Simulation summary

Sr-Mg-Cu compound Sr3MgCu3 [P21/m, #11] by SG4 -> D(E) averaged from about 0.4 eV below to about 0.4 eV above EF 0.593 states/eV per atom
Ca-Mg-Zn compound CaMg6Zn6 [P6/mmm, #191] by BEEF-vdW -> D(E) averaged from about 0.4 eV below to about 0.4 eV above EF 0.336 states/eV per atom
CsCl-type LaAg, Pd at the Ag position (Pd_Ag), 1 in every 16 substituted by DFT (PBEsol) -> D(E) averaged from about 0.4 eV below to about 0.4 eV above EF 1.066 states/eV per atom
Zr-Ag-Sn compound Zr5AgSn3 [P63/mcm, #193], Ga at the Sn position (Ga_Sn), dopant: Ga, 16.7% by DFT (LDA) -> D(E) averaged from about 0.4 eV below to about 0.4 eV above EF 0.778 states/eV per atom
Hf2Nb2CN3 [P4/mmm, #123], neutral Hf-on-Nb antisite defect (Hf_Nb), supercell of 32 atoms by HSE03 -> D(E) averaged from about 0.4 eV below to about 0.4 eV above EF 0.342 states/eV per atom
hafnium titanium tantalum silicide HfTiTa2Si8 [P2, #3], sheared by +4.5% between the [001] and [010] axes by DFT (PBEsol) -> D(E) averaged from about 0.4 eV below to about 0.4 eV above EF 0.272 states/eV per atom, total energy per atom referenced to zero strain 9.145 meV per atom, σ_shear 4.416 GPa
cobalt germanide CoGe [Pnma, #62] by DFT (PBEsol) -> D(E) averaged from about 0.4 eV below to about 0.4 eV above EF 0.826 states/eV per atom, maximum phonon frequency at Γ (simulation cell) 305.4 cm⁻¹
hafnium niobium titanium carbide HfNbTi3C5 [I4mm, #107], neutral C monovacancy (V_C) (next to 6 Ti), supercell of 50 atoms by DFT (PBEsol) -> D(E) averaged from about 0.4 eV below to about 0.4 eV above EF 0.240 states/eV per atom
vanadium molybdenum tantalum sulfide VMo2TaS8 [Pmm2, #25] by HSE06+D3(BJ) -> D(E) averaged from about 0.4 eV below to about 0.4 eV above EF 0.310 states/eV per atom
Ta4Nb4NiPd3 [I4mm], at 6 GPa by r2SCAN+SOC -> D(E) averaged from about 0.4 eV below to about 0.4 eV above EF 0.732 states/eV per atom
NbCrN [P4/nmm] by rev-vdW-DF2 -> D(E) averaged from about 0.4 eV below to about 0.4 eV above EF 0.396 states/eV per atom
Zr-Pd-Bi compound ZrPd12Bi3 [P4/mmm, #123] by r2SCAN+SOC (remark: doubtful: the average over energy may be far from the value at the Fermi level itself, and can even change the other way) -> D(E) averaged from about 0.4 eV below to about 0.4 eV above EF 0.494 states/eV per atom
Sn3Si3C4Ge2 [P3m1, #156], 3 GPa by DFT (PBEsol) -> D(E) averaged from about 0.4 eV below to about 0.4 eV above EF 0.140 states/eV per atom
Hf-Al-Sn compound Hf5AlSn2 [C2/c, #15], neutral Hf monovacancy (V_Hf) (15-fold site), supercell of 32 atoms by optB88-vdW -> D(E) averaged from about 0.4 eV below to about 0.4 eV above EF 0.850 states/eV per atom
Ru-Pt-Al compound RuPtAl2 [P4/mmm, #123] by WC -> D(E) averaged from about 0.4 eV below to about 0.4 eV above EF 0.199 states/eV per atom
AgCu2Al2In2 [Amm2] by HSE12s -> D(E) averaged from about 0.4 eV below to about 0.4 eV above EF 0.311 states/eV per atom